Compound	Space group	Theory	Remark	Result
AlGd₂Ru₂	No. 64	PBE+U	-	cell volume (Z = 4) 414.2 Å³; volume per atom 20.71 Å³
LuAgSb2	P4/nmm	r²SCAN	-	cell volume (8 atoms) 190.7 Å³; volume per atom 23.84 Å³
cubic SrVO3	Pm-3m	r²SCAN	-	cell volume (Z = 1) 56.65 Å³
AuCuSn2	Imm2	GGA-PBE	-	cell volume 352.7 Å³; number of formula units Z 4
Ag₈Re	No. 139	HSEsol	-	cell volume 303.0 Å³; number of atoms in the cell 18; volume per atom 16.83 Å³
silver metavanadate	No. 63	r²SCAN	-	cell volume (20 atoms) 332.0 Å³
hexagonal lithium antimonide	-	SevenNet-l3i5 (machine-learned potential)	-	cell volume (Z = 2) 159.8 Å³
AsCuFr	No. 12	GGA-PBEsol	-	cell volume 371.2 Å³; number of formula units Z 4; volume per atom 30.93 Å³
AgAl₂CuSe₄	No. 121	r²SCAN	-	cell volume 368.6 Å³; number of formula units Z 2; volume per atom 23.04 Å³
TaMoS3Se	P3m1	PBE+D3(BJ)	-	cell volume 111.7 Å³; number of formula units Z 1
Cl₅Mn₄N	No. 157	r2SCAN+U	-	cell volume (10 atoms) 213.9 Å³; volume per atom 21.39 Å³
Ag₂FNaPo	No. 123	GGA-PBEsol	-	cell volume (5 atoms) 99.31 Å³
Ca₂O₇SrTi₂	No. 139	r2SCAN+D3(BJ)	-	cell volume 290.4 Å³; number of atoms in the cell 24
CoAg5	Cmmm	GGA-PBEsol	not the ground state	cell volume (12 atoms) 189.1 Å³
Bi₂MgO₆Sn	No. 14	r2SCAN+rVV10	-	cell volume 252.8 Å³; number of atoms in the cell 20
AlB₅N₆	No. 187	PET-OMAD-S+D3(BJ) (machine-learned potential)	-	cell volume (12 atoms) 121.4 Å³; volume per atom 10.12 Å³
Se₅Zr	No. 63	optB88-vdW	-	cell volume 649.3 Å³; number of atoms in the cell 24
CoCu₂MnTe₄	No. 111	GGA-PBEsol	-	cell volume (8 atoms) 182.9 Å³; volume per atom 22.87 Å³
Mg3CdTe4	P-43m	PET-MAD-S 1.6 (machine-learned potential)	-	cell volume 272.5 Å³; number of formula units Z 1
HgTe₂Zn	No. 160	r²SCAN	-	cell volume (hexagonal axes) 767.5 Å³; number of formula units Z 6
epsilon-Cu₃Sn	No. 59	r²SCAN	-	cell volume 112.2 Å³; number of atoms in the cell 8
TiTa	Cmmm	EAM (force field)	-	cell volume (Z = 2) 71.46 Å³; volume per atom 17.87 Å³
lead selenite	No. 76	r²SCAN	-	cell volume (20 atoms) 323.6 Å³
O₄TiW	No. 44	GGA-PBE	-	cell volume (Z = 2) 219.7 Å³